When the actinium mercury sulfide Ac2HgS4 in C2/m, monoclinic is calculated with r2SCAN+rVV10, the unit-cell volume (28 atoms) is 868.3 Å³.
We ran DFT-PBEsol on scandium aluminate in P21/m, monoclinic and found that its cell volume V is 118.0 Å³ and its number of formula units Z is 2.
We ran SevenNet-0 (machine-learned potential) on Pt3Ga7 intermetallic in Im-3m, cubic and found that its unit-cell volume (Z = 4) is 709.8 Å³ and its volume per atom is 17.74 Å³.
We ran vdW-DF-C09 on CaLaIrPt intermetallic in Amm2, orthorhombic and found that its conventional cell volume (Z = 2) is 180.8 Å³.
We ran PET-MAD-S 1.6 (machine-learned potential) on PbCd4S3Se2 in C2/m, monoclinic and found that its conventional cell volume (20 atoms) is 450.3 Å³.
When Ta5Pt intermetallic in P2/m, monoclinic is calculated with hybrid DFT (HSE06), the cell volume (6 atoms) is 104.4 Å³.
We ran WC on Sc4HfAg intermetallic in P4/mmm, tetragonal and found that its unit cell volume (6 atoms) is 131.1 Å³ and its volume per atom is 21.85 Å³.
When triclinic CaGe2O5 is calculated with DFT (r2SCAN), the cell volume V is 182.6 Å³ and the number of atoms in the cell is 16.
We ran MEAM (force field) on CoNi3 in P4/mmm and found that its volume of the conventional unit cell is 43.85 Å³ and its number of atoms in the cell is 4.
When Hf2MoAu in Fm-3m is calculated with PBEsol+SOC, the conventional cell volume (Z = 4) is 287.7 Å³ and the volume per atom is 17.98 Å³.
We ran r2SCAN+rVV10 on the lanthanum ruthenium iodide La6RuI10 in P-1, triclinic and found that its unit cell volume is 707.4 Å³ and its number of atoms in the cell is 17.
When GaGe14Bi in F-43m, cubic is calculated with DFT (r2SCAN), the volume of the conventional unit cell (64 atoms) is 1534 Å³.
When ScSbSeTe2 in Cm is calculated with PET-OMat-S+D3(BJ) (machine-learned potential), the unit cell volume is 531.6 Å³, the number of formula units Z is 4 and the volume per atom is 26.58 Å³.
We ran PET-OMat-S (machine-learned potential) on Hf3Sn3N8 in R-3m and found that its volume of the unit cell (hexagonal axes, Z = 3) is 569.3 Å³.
We ran PET-MAD-S 1.6 (machine-learned potential) on NiSn in P63/mmc and found that its cell volume (Z = 2) is 67.84 Å³ and its volume per atom is 16.96 Å³.
We ran DFT-PBEsol on the yttrium platinum arsenide Y2PtAs2 in P63mc, hexagonal and found that its unit cell volume is 213.2 Å³ and its number of formula units Z is 2.
When TlIn3H4S4 in P1, triclinic is calculated with r2SCAN+D3(BJ), the volume of the conventional unit cell is 271.2 Å³ and the number of atoms in the cell is 12.
We ran DFT (r2SCAN) on the titanium zinc carbide Ti3ZnC in C2/m, monoclinic and found that its volume of the unit cell (Z = 4) is 281.2 Å³.
We ran PET-MAD-S 1.6 (machine-learned potential) on K3H2F in P-3m1 and found that its unit-cell volume is 125.2 Å³ and its number of formula units Z is 1.
When NbMo5 intermetallic in P2/m, monoclinic is calculated with PET-MAD-S 1.6 (machine-learned potential), the unit cell volume (6 atoms) is 96.59 Å³ and the volume per atom is 16.10 Å³.
We ran DFT-PBEsol on Nb3V3GeSi2 in P-62m, hexagonal and found that its conventional cell volume is 132.4 Å³ and its number of atoms in the cell is 9.
When La6MgCo2 intermetallic in Immm, orthorhombic is calculated with DFT (r2SCAN), the cell volume V is 1060 Å³, the number of atoms in the cell is 36 and the volume per atom is 29.44 Å³.
When cobalt aluminide in Cm, monoclinic is calculated with DFT (LDA) (remark: doubtful), the volume of the unit cell is 136.4 Å³ and the number of atoms in the cell is 12.
When the scandium titanium tin oxide Sc2TiSnO6 in Ibca, orthorhombic is calculated with r2SCAN+rVV10, the cell volume is 995.2 Å³ and the number of atoms in the cell is 80.
We ran DFT-PBEsol on Nb6GaSn intermetallic in Pm-3, cubic and found that its unit-cell volume is 139.6 Å³ and its number of atoms in the cell is 8.
When silica in I41/amd, tetragonal is calculated with DFT-PBE, the unit-cell volume (Z = 4) is 106.0 Å³.
When lithium zirconate in C2/m, monoclinic is calculated with DFT (r2SCAN), the cell volume V is 247.2 Å³ and the number of formula units Z is 4.
When K2HgSeTe in P21/m, monoclinic is calculated with DFT-PBEsol, the unit-cell volume (Z = 2) is 367.9 Å³.
We ran PET-OMAD-S (machine-learned potential) on ZrWGe2Si2 in P4mm, tetragonal and found that its unit-cell volume (6 atoms) is 92.74 Å³.
When Th2Ru3Ir3B4 in Imm2 is calculated with BEEF-vdW, the conventional cell volume is 333.1 Å³, the number of atoms in the cell is 24 and the volume per atom is 13.88 Å³.
When the gold indium sulfide AuInS2 in R-3m, rhombohedral is calculated with DFT (r2SCAN), the volume of the unit cell (hexagonal axes, Z = 3) is 286.0 Å³.
We ran MACE-MPA-0 (machine-learned potential) on NaBaLaWO6 in F-43m, cubic and found that its conventional cell volume is 645.3 Å³ and its number of formula units Z is 4.